DFT results

We ran r²SCAN+rVV10 on NiAl31Bi16Sb16 (space group C2) and found that its unit-cell volume (Z = 2) is 3878 Å³ and its volume per atom is 30.30 Å³. When BaNiLiGa (space group R3m) is calculated with GGA-PBEsol, the unit cell volume (hexagonal axes) is 261.1 Å³ and the number of atoms in the cell is 12.